Computed values

| formula | space group | case | method | remark | result |
|---|---|---|---|---|---|
| orthorhombic FePd₄Pt₅ | #65 | - | DFT (r2SCAN) | - | mean atomic volume 14.9 Å^3/atom |
| tetragonal MgCdZn₂Te₄ | #121 | - | r²SCAN+D3(BJ) | - | electron band mass 0.13 mₑ |
| rhombohedral La₄N₃ | #166 | - | r²SCAN+rVV10 | - | net magnetic moment μ 0.00 Bohr magnetons per atom |
| orthorhombic YScGa₄ | #71 | - | DFT (r2SCAN) | - | 4d-projected local density of states at the Fermi level per eV per yttrium atom 0.74; 3d-projected local density of states at the Fermi level per eV per scandium atom 0.82; 4s-projected local density of states at the Fermi level per eV per gallium atom 0.014; 4p-projected local density of states at the Fermi level per eV per gallium atom 0.17 |
| triclinic C₂H₃N₃O₄SZn | #2 | - | r²SCAN+rVV10 | - | nearest-neighbour N–H distance 1.05 angstrom; nearest-neighbour C–H distance 1.08 angstrom; nearest-neighbour C–N distance 1.31 angstrom; nearest-neighbour O–S distance 1.47 angstrom; nearest-neighbour Zn–O distance 1.94 angstrom |
| La5Sn3I | P63/mcm | - | DFT (r2SCAN) | - | incompressibility 52 GPa |
| rhombohedral Ba₂Mg₆AgAl | #166 | - | DFT (r2SCAN) | - | interband contribution to ε_2 at 3 eV 7.4; interband contribution to ε_2 at 5 eV 2.0 |
| monoclinic BaFePoO₆ | #5 | - | r²SCAN+U | - | magnetic moment on the iron atom 3.35 μB |
| film of tin(100) on magnesium gallate (001) | - | - | r²SCAN+rVV10 with HSE06 band edges | - | n-type Schottky barrier 1.53 eV |
| orthorhombic CaAuZn₃ | #63 | - | DFT (r2SCAN) | - | nearest-neighbour Au–Zn distance 2.55 angstrom; shortest Zn–Zn bond length 2.55 angstrom; nearest-neighbour Ca–Au distance 3.15 angstrom |
| Rb4CeY3Te8 | R-3m | - | r²SCAN+rVV10 | - | magnetisation μ_0M 0.019 T |
| cubic La₄P₃ | #220 | - | r²SCAN+rVV10 | - | nearest-neighbour La–P distance 2.96 angstrom |
| orthorhombic La₂(CN₂)NCl | #65 | electrons in the conduction band | HSE06 with spin–orbit coupling | - | thermoelectric power at 900 K and a carrier density of 1e+18 cm⁻³ -658 uV/K; thermoelectric power at 900 K and a carrier density of 1e+19 cm⁻³ -460 uV/K; thermoelectric power at 900 K and a carrier density of 1e+20 cm⁻³ -270 uV/K; thermoelectric power at 900 K and a carrier density of 1e+21 cm⁻³ -109 uV/K |
| triclinic C₈H₁₄N₂O₇ | #2 | - | r²SCAN+rVV10 | - | formation energy -0.60 eV atom⁻¹ |
| Li2CaGeO4 | I-42m | (101) surface, ending in half a plane of Ca over O | DFT (r2SCAN) | - | shift of the outer Ca atoms toward the vacuum, relative to the slab midplane -0.32 angstrom |
| beta-HfMo2O8 | C2/c | - | hybrid DFT (HSE06) | - | mean atomic volume 13.0 Å^3/atom |
| Y6Mg5Al | Cmmm | - | DFT (r2SCAN) | - | 4d-projected local density of states at the Fermi level per eV per yttrium atom 1.50; 3p-projected local density of states at the Fermi level per eV per aluminum atom 0.33 |
| 1L gallium selenide supported on cobalt(101̄0) | - | - | r²SCAN+rVV10 | - | unrelaxed work of separation W_sep 0.815 J m⁻²; interfacial spacing 2.264 angstrom; WF of the contact 4.836 eV; sheet-induced vacuum level shift -0.731 eV |
| rhombohedral InGa₂B₂As₅ | #160 | at 1.5 GPa | HISS | - | theoretical E_g (direct) 0.622 eV |
| monoclinic RbBa₇Sr₈O₁₆ | #12 | (101̄7) facet | DFT (r2SCAN) | - | surface energy σ 0.64 J m⁻² |
| P6/mmm NbAu2(10-10) on P4/ncc Sr3SiO5(101) | - | - | r²SCAN+rVV10 | - | minimum distance across the interface d_min 1.88 angstrom; interface dipole potential 2.40 eV |
| orthorhombic AgAu₆Ga₂ | #38 | - | DFT (r2SCAN) | - | absorption cross section per unit volume of a small sphere in water from 400 to 700 nm 18 μm²/μm³; absorption cross section per unit volume of a small sphere in water from 700 to 1350 nm 2.7 μm²/μm³ |
| cubic Cs₂CrF₆ | #225 | - | r²SCAN+U | - | E_above_hull 0.0 meV per atom; ρ_calc 3.99 g/cm3 |
| cubic Hg₃ZnS₄ | #215 | Li at the Hg position | r²SCAN+rVV10 with HSE06 band edges | further charges may be stable | (+1/−1) thermodynamic transition level above the valence band edge 0.06 eV; (+1/−1) thermodynamic transition level below the conduction band edge 0.98 eV |
| CuNbO3 | P21/c | interstitial Cu | DD-RSH-CAM | - | (+2/+1) thermodynamic transition level above the valence band edge 2.03 eV; (+2/+1) thermodynamic transition level below the conduction band edge 0.34 eV; (+1/0) thermodynamic transition level above the valence band edge 2.37 eV; donor ionization energy (+1/0) 0.00 eV |
| Hg3SeS2 | Cmc21 | electrons | HSE06 with spin–orbit coupling | - | thermoelectric power at room temperature and a carrier density of 1e+18 cm⁻³ -103 uV/K; thermoelectric power at room temperature and a carrier density of 1e+19 cm⁻³ -39 uV/K |
| tetragonal Y₂In₂Al | #127 | - | DFT (r2SCAN) | - | interband contribution to ε_2 at 3 eV 12; interband contribution to ε_2 at 5 eV 7.1 |
| quadruple perovskite CaCu₃Ru₄O₁₂ | - | - | DFT (r2SCAN) | - | R(450 nm) 24 %; R(550 nm) 26 %; R(633 nm) 28 %; R(650 nm) 27 % |
| monoclinic Tl₂Po₅ | #12 | - | r²SCAN+rVV10 | - | theoretical band gap in the presence of spin-orbit coupling 0.00 eV |
| tetragonal Li₂MgCdBi₂ | #115 | - | r²SCAN+rVV10 | - | electron band mass 0.03 mₑ |
| monoclinic LuTiO₃Cl | #12 | at 300 K | DFT (r2SCAN) | - | 50% thermal conductivity accumulation frequency at 100 nm grain size 74 cm^-1; 90% thermal conductivity accumulation frequency at 100 nm grain size 382 cm^-1 |
| tetragonal Mg₂Au₃In | #123 | - | DFT (r2SCAN) | - | resistivity × MFP, worst axis 13.0 ×10⁻¹⁶ Ω m² |